First-principles data

Crystal, Space group, Case, Functional, Remark, Result
Hf2TaS3Te3, -, "Bi substituting for Te (site 2 of 3) in a sheet, 1 in 9", LDA, doubtful, WF 4.85 eV
LaSc3O6, R-3, -, r2SCAN, -, volume 14.0 Å3/atom